Computed values

Formula, Space group, Method, Remark, Result
iron ruthenium fluoride (FeRuF6), R-3, r2SCAN+rVV10, -, largest local moment 3.89 μB; magnetization 0.00 T; energy gain of the FM state over the most stable alternative spin configuration -10.3 meV per magnetic atom
Mg-Ni-Ru-Sn compound Mg2NiRu3Sn2, P-4m2, r2SCAN, the magnetic order is undecided, largest local moment 0.22 μB; magnetization 0.03 T; unsigned degree of spin polarisation at E_F 4 %; energy gain of the FM state over the most stable alternative spin configuration 2 meV per magnetic atom
potassium dysprosium nickel oxide (KDy2NiO5), Pnma, r2SCAN, 4f moments left out; the magnetic order is undecided, largest local moment 0.75 μB; magnetization 0.10 T; energy gain of the FM state over the most stable alternative spin configuration 0.0 meV per magnetic atom
Ba2PrMoO6, C2/m, r2SCAN+U, 4f moments left out, largest local moment 0.52 μB; magnetization 0.00 T; energy gain of the FM state over the most stable alternative spin configuration -13 meV per magnetic atom